First-principles data

crystal & space group & theory & result \\
\hline
BaTm2O4 & Cmcm & DFT (r2SCAN) & cell volume (28 atoms) 423.4 Å³ \\
Cr3NiBi4 & P-3m1, No. 164 & SevenNet-l3i5 (machine-learned potential) & conventional cell volume 183.8 Å³; number of formula units Z 1; volume per atom 22.98 Å³ \\
AlBP2 & P-6m2, No. 187 & PET-OMat-S+D3(BJ) (machine-learned potential) & unit cell volume 77.00 Å³; number of atoms in the cell 4 \\
BaIr2BAs & I4mm, No. 107 & optB86b-vdW & unit cell volume 191.6 Å³; number of atoms in the cell 10 \\
MnRu4CuGa2 & P4/mmm, No. 123 & DFT-LDA & volume of the unit cell 101.1 Å³; number of formula units Z 1; volume per atom 12.63 Å³ \\
Al3Sb2As & Cm, No. 8 & DFT (r2SCAN) & volume of the conventional unit cell (24 atoms) 652.3 Å³; volume per atom 27.18 Å³ \\
Cu2NiSe3 & P-6m2, No. 187 & DFT (PBE) & cell volume V (Z = 2) 239.1 Å³ \\
SbIF2 & Cm, No. 8 & rev-vdW-DF2 & volume of the unit cell (8 atoms) 205.4 Å³ \\